formula	symmetry	theory	remark	result
HfZr3O8	No. 25	PET-OMat-S (machine-learned potential)	-	unit cell volume (12 atoms) 137.7 Å³; volume per atom 11.48 Å³
V3B4	No. 71	PET-MAD-S 1.6 (machine-learned potential)	-	volume of the unit cell 118.0 Å³; number of atoms in the cell 14; volume per atom 8.430 Å³
PdSbAs	No. 198	DFT-r2SCAN	-	unit cell volume (Z = 4) 247.7 Å³; volume per atom 20.64 Å³
La3In4Ge	No. 140	PET-OMAD-S (machine-learned potential)	-	conventional cell volume (Z = 4) 873.8 Å³
Ba2NbSnO6	No. 123	MACE-MPA-0 (machine-learned potential)	-	cell volume V 148.8 Å³; number of formula units Z 1; volume per atom 14.88 Å³
Cs2LiAlH6	Fm-3m	DFT-PBEsol	-	cell volume 573.3 Å³; number of atoms in the cell 40
CaO2	Cmce	rev-vdW-DF2	-	unit cell volume (12 atoms) 151.1 Å³
PbBi2Te7	No. 164	r2SCAN+rVV10	-	volume of the conventional unit cell (Z = 1) 346.2 Å³; volume per atom 34.62 Å³
In7Sn5	Pmm2	DFT-r2SCAN	-	unit cell volume (Z = 1) 322.7 Å³
NiIrGe2	No. 11	DFT-PBEsol	-	unit cell volume 111.6 Å³; number of formula units Z 2
Hf4Ti2SbAs2	No. 119	DFT-r2SCAN	-	unit cell volume 676.1 Å³; number of atoms in the cell 36; volume per atom 18.78 Å³
Ti5Zn2Al	No. 139	PET-MAD-S 1.6 (machine-learned potential)	-	conventional cell volume 255.1 Å³; number of atoms in the cell 16
ThIr2As	Cmcm	DFT-r2SCAN	-	unit cell volume 308.6 Å³; number of atoms in the cell 16
CoAl2	No. 164	DFT-PBE	-	cell volume (Z = 2) 84.79 Å³; volume per atom 14.13 Å³
Al3PAs2	No. 25	PET-OMat-S+D3(BJ) (machine-learned potential)	-	cell volume V (Z = 2) 262.6 Å³
HfCo3Zn2	No. 123	DFT-HSE06	doubtful: the cell isn't fully relaxed	volume of the unit cell 88.52 Å³; number of atoms in the cell 6
InGaP2	No. 156	PET-OMat-S (machine-learned potential)	-	unit cell volume (4 atoms) 94.57 Å³
Cd2Pb2PAs3	No. 5	BEEF-vdW	-	conventional cell volume (16 atoms) 497.0 Å³
Fe2Co2Al7	No. 12	DFT-r2SCAN	-	cell volume V 291.1 Å³; number of formula units Z 2
Zr3Cu4Si2	No. 189	DFT-PBEsol	-	unit cell volume 136.1 Å³; number of atoms in the cell 9
Zr6Sn2O	No. 128	DFT-r2SCAN	-	unit-cell volume 361.3 Å³; number of formula units Z 2
AgSbTe2	Cmmm	DFT-PBEsol	-	unit-cell volume 213.6 Å³; number of atoms in the cell 8; volume per atom 26.70 Å³
Y5AsP4	No. 71	DFT-r2SCAN	-	unit cell volume 465.6 Å³; number of formula units Z 2
La4Mn3RuSi4	Pmm2	DFT-PBEsol	-	cell volume V (12 atoms) 239.7 Å³